Compound  Symmetry  Case  Method  Result
HgBeSe2  Pna21  -  r²SCAN  specific isochoric heat capacity c_v at T = 298 K 0.243 J/g·K
Rb₁₃Ag₂P₅  P6₃/mmc, No. 194  temperature: 300, doping: 20  r²SCAN  Fermi surface complexity factor at 300 K for an electron concentration of 10²⁰ cm⁻³ 0.3; n-type power factor anisotropy at 300 K (best-axis peak over worst-axis value at the same doping) 1.3; complexity factor N_v*K* at a hole doping level of 10²⁰ cm⁻³ and T = 300 K 1.0; p-type power factor anisotropy at 300 K (best-axis peak over worst-axis value at the same doping) 8.7